At the r²SCAN+U level, CeYCl5 [P2_1/m, monoclinic] shows a unit cell volume (Z = 2) of 368.2 Å³.
At the r²SCAN+rVV10 level, wurtzite indium(III) nitride shows a volume of the unit cell of 61.84 Å³ and a number of atoms in the cell of 4.
At the PET-OMAD-S (machine-learned potential) level, HfTa3C4 [Pm-3m, cubic] shows a unit-cell volume (8 atoms) of 89.61 Å³.
At the r²SCAN+rVV10 level, GeIBr2 [C2/m, monoclinic] shows a conventional cell volume (16 atoms) of 598.8 Å³.
At the PET-MAD-S 1.6+D3(BJ) (machine-learned potential) level, ZnGeS3 [R3c, rhombohedral] shows a cell volume (hexagonal axes) of 538.8 Å³ and a number of formula units Z of 6.
According to PBE, BaCaGe [P6_3/mmc, hexagonal] has a unit cell volume of 203.9 Å³ and a number of formula units Z of 2.
According to r²SCANh, ZrSnS3 [Pnma, orthorhombic] has a volume of the unit cell (Z = 4) of 500.4 Å³.
At the MACE-MPA-0 (machine-learned potential) level, Pt6Al8Si [R-3, rhombohedral] shows a unit-cell volume (hexagonal axes) of 719.8 Å³ and a number of formula units Z of 3.